LaZnSi (110) surface [I4$_1$md, tetragonal], 7.5 Å film by DFT-PBEsol → D(E) averaged from about 0.2 eV below to about 0.2 eV above E$_F$ 0.631 states/eV per atom
Zr$_3$S$_3$Se$_2$Te [P3m1, trigonal], -2.4% biaxial strain in the (0001) plane by r²SCAN+D3(BJ)+SOC → D(E) averaged from about 0.2 eV below to about 0.2 eV above E$_F$ 0.184 states/eV per atom, strain energy E$_s$ 11.60 meV atom⁻¹, average of the two in-plane principal stresses (tension taken as positive) -3.368 GPa
HfNbWC$_2$ [R3m, rhombohedral] by N12 → D(E) averaged from about 0.2 eV below to about 0.2 eV above E$_F$ 0.293 states/eV per atom
LaYFe$_2$CSi$_2$ [Cm, monoclinic], +2.4% uniaxial strain along [010], other dimensions held by DFT-PBEsol → D(E) averaged from about 0.2 eV below to about 0.2 eV above E$_F$ 0.486 states/eV per atom, strain energy E$_s$ 7.104 meV atom⁻¹, uniaxial stress σ (positive in tension) 5.810 GPa
Zr$_2$Se [P6$_3$/mmc, hexagonal] by DFT-HSE06 → D(E) averaged from about 0.2 eV below to about 0.2 eV above E$_F$ 0.403 states/eV per atom
V$_5$Te$_2$ [I4/mmm, tetragonal] by r²SCAN+D3(BJ) → D(E) averaged from about 0.2 eV below to about 0.2 eV above E$_F$ 0.912 states/eV per atom
Nb$_4$Ru$_5$Zn (110) surface [P4/mmm, tetragonal], 4.4 Å film by DFT-r2SCAN (remark: doubtful) → D(E) averaged from about 0.2 eV below to about 0.2 eV above E$_F$ 0.789 states/eV per atom
NbNiIrPt [Pmmm, orthorhombic] by AM05 → D(E) averaged from about 0.2 eV below to about 0.2 eV above E$_F$ 0.400 states/eV per atom, average Fermi velocity 3.436 10⁵ m/s, G$_H$ 139.9 GPa, polycrystalline Young's modulus (Hill) 360.9 GPa, ν$_H$ 0.290, longitudinal acoustic velocity (polycrystalline average) 5.455 km s⁻¹